We ran r²SCAN+rVV10 on Ba3ZnO (space group Pm-3m) and found that its mean Bader charge on barium atoms is 1.07 e, its mean Bader charge on zinc atoms is -1.71 e and its mean Bader charge on oxygen atoms is -1.49 e.
When C4H6Cl4N2Zr (space group P21/c) is calculated with r²SCAN+rVV10, the mean Bader charge on zirconium atoms is 2.51 e, the mean Bader charge on carbon atoms is 0.54 e, the mean Bader charge on nitrogen atoms is -1.45 e, the mean Bader charge on hydrogen atoms is 0.13 e and the mean Bader charge on chlorine atoms is -0.64 e.